1. As8Se9 [R-3m]: r2SCAN+rVV10 K/G 1.58, longitudinal speed of sound 3.65 km/s, S-wave velocity VS 2.14 km/s, mean sound velocity vm 2.37 km/s, TD 248 K, glass limit of κ_lat 0.54 W/m·K
2. HfGeO4 [I41/a]: DFT (r2SCAN) electronic dielectric constant 4.34, ionic contribution to the dielectric constant 11.8, refraction index 2.08, birefringence δ 0.059, reflectivity below the band gap 0.123, αe 7.79 Å³ per formula unit